## niobium nickel phosphide (Nb4NiP) in P4/mcc, tetragonal
r²SCAN results
superconducting gap: 0.30 meV
gap spread: 36 %
London penetration depth: 82 nm
coherence length: 120 nm
Sommerfeld coefficient with phonon enhancement: 16 mJ/(K² mol of formula units)
states of both spins at Fermi level: 0.75 per eV per atom

## Y2NiRu3 intermetallic in R-3m, rhombohedral
r²SCAN results
superconducting gap: 0.17 meV
gap spread: 150 %
London penetration depth: 70 nm
coherence length: 350 nm
Sommerfeld coefficient with phonon enhancement: 9.0 mJ/(K² mol of formula units)
states of both spins at Fermi level: 0.43 per eV per atom

## LaPtGa6 in P4/mmm
r²SCAN results
superconducting gap: 0.064 meV
London penetration depth: 50 nm
coherence length: 1700 nm
Sommerfeld coefficient with phonon enhancement: 7.6 mJ/(K² mol of formula units)
states of both spins at Fermi level: 0.28 per eV per atom
plasma energy: 4.8 eV

## Sr2Sn2AsP in P4mm
PBEsol + SOC results
superconducting gap: 0.086 meV
London penetration depth: 60 nm
coherence length: 1300 nm
Sommerfeld coefficient with phonon enhancement: 5.9 mJ/(K² mol of formula units)
states of both spins at Fermi level: 0.28 per eV per atom
plasma energy: 4.0 eV

## HfZr2N3 in P-3m1
PBEsol + SOC results
superconducting gap: 1.2 meV
gap spread: 40 %
London penetration depth: 31 nm
coherence length: 110 nm
Sommerfeld coefficient with phonon enhancement: 7.5 mJ/(K² mol of formula units)
states of both spins at Fermi level: 0.32 per eV per atom

## Y3NiPt2Zn3 intermetallic in P-62m, hexagonal
r²SCAN results
superconducting gap: 0.30 meV
gap spread: 20 %
London penetration depth: 62 nm
coherence length: 170 nm
Sommerfeld coefficient with phonon enhancement: 25 mJ/(K² mol of formula units)
states of both spins at Fermi level: 0.73 per eV per atom

## Ba2ZnIn3 intermetallic in Cm, monoclinic
r²SCAN results
superconducting gap: 0.048 meV
London penetration depth: 81 nm
coherence length: 1500 nm
Sommerfeld coefficient with phonon enhancement: 8.7 mJ/(K² mol of formula units)
states of both spins at Fermi level: 0.43 per eV per atom
plasma energy: 2.9 eV

## Ti3TaN4 in Pm-3m
PBEsol + SOC results
superconducting gap: 2.8 meV
gap spread: 40 %
London penetration depth: 32 nm
coherence length: 31 nm
Sommerfeld coefficient with phonon enhancement: 15 mJ/(K² mol of formula units)
states of both spins at Fermi level: 0.42 per eV per atom

## C15 NbCr2 in Fd-3m
r²SCAN results
superconducting gap: 2.1 meV
gap spread: 24 %
London penetration depth: 68 nm
coherence length: 14 nm
Sommerfeld coefficient with phonon enhancement: 16 mJ/(K² mol of formula units)
states of both spins at Fermi level: 1.13 per eV per atom

## B2 NiGa
r²SCAN results
superconducting gap: 0.12 meV
gap spread: 120 %
London penetration depth: 32 nm
coherence length: 960 nm
Sommerfeld coefficient with phonon enhancement: 2.8 mJ/(K² mol of formula units)
states of both spins at Fermi level: 0.40 per eV per atom

## cubic Laves phase YIr2
PBEsol + SOC results
superconducting gap: 0.57 meV
gap spread: 53 %
London penetration depth: 130 nm
coherence length: 35 nm
Sommerfeld coefficient with phonon enhancement: 13 mJ/(K² mol of formula units)
states of both spins at Fermi level: 1.05 per eV per atom

## tantalum germanide (Ta2Ge) in I4/mcm, tetragonal
PBEsol + SOC results
superconducting gap: 0.11 meV
London penetration depth: 93 nm
coherence length: 380 nm
Sommerfeld coefficient with phonon enhancement: 5.4 mJ/(K² mol of formula units)
states of both spins at Fermi level: 0.52 per eV per atom
plasma energy: 2.6 eV

## Sc4Se3S2 in C2/m, monoclinic
r²SCAN results
superconducting gap: 0.041 meV
London penetration depth: 73 nm
coherence length: 1600 nm
Sommerfeld coefficient with phonon enhancement: 12 mJ/(K² mol of formula units)
states of both spins at Fermi level: 0.41 per eV per atom
plasma energy: 3.2 eV

## magnesium boride (MgB) in R-3m, rhombohedral
r²SCAN results
superconducting gap: 0.14 meV
gap spread: 330 %
London penetration depth: 40 nm
coherence length: 860 nm
Sommerfeld coefficient with phonon enhancement: 1.5 mJ/(K² mol of formula units)
states of both spins at Fermi level: 0.23 per eV per atom

## YGa2 intermetallic in P6/mmm, hexagonal
r²SCAN results
superconducting gap: 0.24 meV
gap spread: 37 %
London penetration depth: 52 nm
coherence length: 390 nm
Sommerfeld coefficient with phonon enhancement: 4.1 mJ/(K² mol of formula units)
states of both spins at Fermi level: 0.37 per eV per atom

## Y3AlC3 in Pmma
r²SCAN results
superconducting gap: 0.019 meV
London penetration depth: 70 nm
coherence length: 4100 nm
Sommerfeld coefficient with phonon enhancement: 6.6 mJ/(K² mol of formula units)
states of both spins at Fermi level: 0.30 per eV per atom
plasma energy: 3.3 eV